According to r2SCAN meta-GGA, YZn3 in Pnma has a mean Y Bader volume of 16.1 Å^3 and a mean Zn Bader volume of 18.7 Å^3.

At the r2SCAN meta-GGA level, Co4AlGe in Pmc2_1 shows a total magnetic moment per atom of 0.78 μ_B/atom.

At the r2SCAN meta-GGA level, Zr8Co2Zn in C2/m shows a density of states at the Fermi level of 0.53 per eV per atom.

At the r2SCAN meta-GGA level, amorphous Zr67B19La14 (remark: a learned potential made the glass) shows a harmonic specific heat at 500 K of 0.291 J/g·K and a harmonic specific heat at 600 K of 0.294 J/g·K.

At the PBEsol+DMFT level, F substituting for O (site 2 of 4) in CaMnGe2O7 in C2 (1 in 21) shows a max. long-lived d moment (PM state) of 3.920 Bohr magnetons and a maximum short-time (τ = 0) d-shell moment of 4.003 Bohr magnetons.

According to r2SCAN meta-GGA, Ti6WRh5 in Cmmm has an absorptive part of the interband relative permittivity at 0.5 eV of 60, an absorptive part of the interband relative permittivity at 0.75 eV of 31, an absorptive part of the interband relative permittivity at 1 eV of 26, an absorptive part of the interband relative permittivity at 1.25 eV of 27, an absorptive part of the interband relative permittivity at 1.5 eV of 28 and an absorptive part of the interband relative permittivity at 2 eV of 30.

At the r2SCAN meta-GGA level, RuIr3 in I4/mmm shows a density of states at the Fermi level of 0.83 per eV per atom.

According to HSE06 hybrid DFT, Nd on Ca's site in CaV2O6 in C2/m (remark: 4f levels left out) has a (1+/0) thermodynamic transition level above the valence band edge of 3.64 eV and a (1+/0) thermodynamic transition level below the conduction band edge of 0.87 eV.

As measured, Co2MnSi (full-Heusler, Fm-3m) has a resistivity of 21.7 μΩ cm (300 K, given as conductivity). At the DFT (PBEsol) level, Co2MnSi in P4/mmm shows a ρ (I ∥ a) at 300 K of 6.1 μΩ cm and a ρ (I ∥ c) at 300 K of 11 μΩ cm.

According to r2SCAN meta-GGA, U2SeS in R-3m has a magnitude of ms(U) with SOC of 2.27 Bohr magnetons.

At the r2SCAN+U shifted to the HSE06 gap level, Sr2FeTaO6 in Fm-3m shows an optical absorption edge at 10 μm⁻¹ (direct transitions only) of 4.41 eV, a direct optical absorption coefficient α at λ = 589 nm of 0.00 per μm and a η_max of an ideal 0.5 μm thick solar cell (direct transitions only) of 0.4 %.

At the PET-MAD-S 1.6 (machine-learned potential) level, MgIn2PbCl6 in R3 shows a lowest optical phonon frequency at Γ (imaginary shown as negative) of 23.14 1/cm.

At the r2SCAN and r2SCAN+rVV10 level, Ag2SnTeS2 in Cmc2_1 shows an electronic dielectric constant of 9.03, an ε_ionic of 2.85, an index of refraction (n) of 3.00, a birefringence of 0.231, a below-bandgap Fresnel reflectance of 0.251 and an electronic dipole polarizability of 27.9 Å³ per formula unit.

At the r2SCAN meta-GGA level, Ag2Pd14Te9 in I4/m shows a PDOS(EF) of silver 4d orbitals per eV per atom of Ag of 0.046, a PDOS(EF) of palladium 4d orbitals per eV per atom of Pd of 0.29, a PDOS(EF) of tellurium 5s orbitals per eV per atom of Te of 0.034 and a PDOS(EF) of tellurium 5p orbitals per eV per atom of Te of 0.41.

At the r2SCAN meta-GGA level, the (101) surface of Ba2SrWO6 in I4/m (outermost layer a half-occupied layer of Sr, subsurface O) shows an azimuthally averaged tensile surface stress of 0.9 N/m.

At the r2SCAN+rVV10 with HSE06 band edges level, a PdS2/WSe2 heterobilayer (remark: this method failed a lab check: barrier for holes) shows a ΔEv (WSe2 relative to PdS2) of 0.955 eV.